| formula | space group | case | functional | remark | result |
|---|---|---|---|---|---|
| hexagonal HoMnO<sub>3</sub> | P6<sub>3</sub>cm | - | rVV10 | - | ΔE<sub>f</sub> -2.88 eV atom⁻¹ |
| monoclinic Na<sub>3</sub>Sn<sub>2</sub>TaSe<sub>6</sub> | C2/m | - | r2SCAN+rVV10 | - | energy above the convex hull 0.0 meV per atom; atomisation energy per atom 3.85 eV atom⁻¹; ρ 5.46 g/cm³; DFT+SOC formation energy -0.936 eV atom⁻¹ |
| a-InZnWO<sub>x</sub> (In:Zn:W = 61:24:15) | - | - | r2SCAN+rVV10 | a learned potential made the glass | harmonic vibrational heat capacity per unit mass at 500 K 0.423 J g⁻¹ K⁻¹; harmonic vibrational heat capacity per unit mass at 600 K 0.435 J g⁻¹ K⁻¹ |
| hexagonal CaRuGe<sub>3</sub> | P6<sub>3</sub>/mmc | - | DFT (r2SCAN) | - | shear modulus of elasticity 43.9 GPa; Young's modulus 116 GPa; transverse contraction ratio 0.32; ρ 6.43 g/cm³; bulk modulus 106 GPa; elastic anisotropy index Aᵁ 1.1 |
| Na4PtIn | P63/mmc | - | DFT (r2SCAN) | - | width of the hyperbolic energy window 0.00 eV; C* 13; CIE 1976 lightness (L*) 87; a* 1; b* 13; minimum plasma frequency over polarization directions 4.17 eV |
| trigonal Mn<sub>3</sub>CrTe<sub>4</sub> | P-3m1 | - | DFT (r2SCAN) | - | L* value 68; color coordinate a* 0.00; b* value -2; chroma (C*<sub>ab</sub>) 2 |
| orthorhombic TiPd<sub>6</sub>In<sub>5</sub> | Cmmm | - | DFT (r2SCAN) | - | product of resistivity and electron mean free path along the least favourable axis 28.3 ×10⁻¹⁶ Ω m² |
| cubic SrLa<sub>2</sub>O<sub>4</sub> | Fd-3m | - | DFT (r2SCAN) | - | CBM effective mass 0.53 m₀ |
| monoclinic TlGaS<sub>2</sub> | - | - | r2SCAN+rVV10 | - | electron effective mass in a direction tilted 4 degrees from the perpendicular to the ab plane 0.38 m₀; conduction-band effective mass normal to that direction 0.43 m₀ |
| In3Ga4Sn4 | Amm2 | - | DFT (r2SCAN) | - | total DOS at the Fermi energy calculated with SOC 0.44 per eV per atom |
| cubic Rh<sub>3</sub>SnH | Pm-3m | - | DFT (r2SCAN) | - | density of electronic states at ε<sub>F</sub> 0.51 per eV per atom |
| cubic ScTiV<sub>2</sub> | Fm-3m | - | DFT-PBEsol | - | ρ 4.83 g/cm³; electronic density of states at the Fermi level N(E<sub>F</sub>) 0.72 per eV per atom |
| monoclinic MgSeO<sub>3</sub>·2H<sub>2</sub>O | P2<sub>1</sub>/c | at 300 K | DFT (r2SCAN) | - | intragrain lattice thermal conductivity along b for a grain size of 100 nm 2.0 W/m·K; c-axis κ<sub>ph</sub> within one 100 nm crystallite 2.0 W/m·K |
| TaSe2H | R3m | sheet, 3 layers | HSE06+D3 | - | cleavage energy E<sub>cl</sub> 0.34 J/m^2 |
| tetragonal Rh<sub>2</sub>CrGa | I4/mmm | - | DFT (r2SCAN) | - | fractional change in magnetic moment per fractional change in volume 1.06; bulk modulus 206 GPa |
| hexagonal Sr<sub>4</sub>Ta<sub>2</sub>O<sub>9</sub> | P6<sub>3</sub>/m | - | DFT (r2SCAN) | - | m<sub>e</sub>* (DOS) 1.1 m₀; electron effective density of states (Nc) at 300 K 3e+19 cm^-3; gap to the next-higher conduction band 0.00 eV; m<sub>h</sub> 6.9 m₀; valence band DOS mass 12 m₀; effective density of states in the valence band at 300 K 1.1e+21 cm^-3 |
| trigonal ScGaAl<sub>2</sub>O<sub>6</sub> | P-3m1 | -3% uniaxial strain along [0001] | GLLB-SC | - | calculated band gap 5.89 eV |
| monoclinic K<sub>2</sub>Mo<sub>2</sub>O<sub>5</sub>(C<sub>2</sub>O<sub>4</sub>)<sub>2</sub>·2H<sub>2</sub>O | P2<sub>1</sub>/c | - | r2SCAN+U+rVV10 and r2SCAN+U | - | Fröhlich polaron constant α of conduction electrons 16.7; mean polar LO phonon energy 47 meV |
| monoclinic Cu<sub>3</sub>Au<sub>4</sub>Ga<sub>2</sub> | C2/m | - | DFT (r2SCAN) | - | average Bader volume of Cu 11.6 Å3; average Bader volume of Au 18.8 Å3; average Bader volume of Ga 12.4 Å3 |
| Y2OS2 | P21/c | O vacancy | r2SCAN with HSE06 band edges | further charges may be stable | 300 K emission peak width (FWHM) for capture of a VBM hole by the +1 charge state 0.48 eV |
| Mn3FeS6 | R-3 | (11-20) surface | DFT (r2SCAN) | - | work function 5.83 eV |
| orthorhombic Mg<sub>3</sub>PtZn | Pmmn | - | DFT (r2SCAN) | - | average Bader volume of Mg 7.1 Å3; average Bader volume of Pt 39.9 Å3; average Bader volume of Zn 31.0 Å3 |
| monoclinic K<sub>4</sub>SiO<sub>4</sub> | P2<sub>1</sub>/c | negative charge carriers (e⁻) | r2SCAN+SOC | - | Seebeck coefficient S at T = 300 K and doping concentration 1e+18 cm⁻³ -403 μV K⁻¹; Seebeck coefficient S at T = 300 K and doping concentration 1e+19 cm⁻³ -212 μV K⁻¹; Seebeck coefficient S at T = 300 K and doping concentration 1e+20 cm⁻³ -68 μV K⁻¹ |
| hexagonal HfAuZn | P6<sub>3</sub>/mmc | - | DFT (r2SCAN) | - | volume per atom 17.2 Å³/atom |